DFT results

At the r2SCAN level, LiSrSF (P4/nmm, no. 129) shows a volume of the unit cell of 140.0 Å³ and a number of atoms in the cell of 8.

According to r2SCAN0, CsCl-type thallium monoiodide has a cell volume of 76.36 Å³, a number of atoms in the cell of 2 and a volume per atom of 38.18 Å³.

According to r2SCAN, TiH (titanium monohydride) (Fm-3m, no. 225) has a cell volume (Z = 4) of 72.72 Å³.

At the SevenNet-l3i5 (machine-learned potential) level, MgRh2AgB (P4/mmm, no. 123) shows a volume of the unit cell (Z = 1) of 73.64 Å³.

According to r2SCANh, AgCu15Ga16Te16S16 (P1) has a volume of the conventional unit cell of 1457 Å³ and a number of atoms in the cell of 64.

At the MACE-MPA-0 (machine-learned potential) level, Pd3Cu (I4/mmm, no. 139) shows a unit cell volume (8 atoms) of 117.7 Å³.

According to r2SCAN+D4, AlGeS (R-3m, no. 166) has a cell volume V (hexagonal axes) of 399.1 Å³, a number of formula units Z of 6 and a volume per atom of 22.17 Å³.

According to PET-OMat-S (machine-learned potential), Sr2ZrMnO6 (P4/mmm) (remark: not the ground state) has a conventional cell volume of 130.1 Å³ and a number of atoms in the cell of 10.

At the r2SCAN level, Mg2VN3 (Cc, no. 9) shows a conventional cell volume (Z = 4) of 238.1 Å³.

At the vdW-DF3-opt2 level, La4O (Pm-3m) shows a volume of the conventional unit cell (Z = 1) of 137.7 Å³ and a volume per atom of 27.54 Å³.

According to SevenNet-0 (machine-learned potential), TaVN2 (Imm2) has a unit-cell volume (8 atoms) of 81.26 Å³.

According to PBE, PdSi (palladium monosilicide) (P213, no. 198) has a unit cell volume of 116.7 Å³ and a number of atoms in the cell of 8.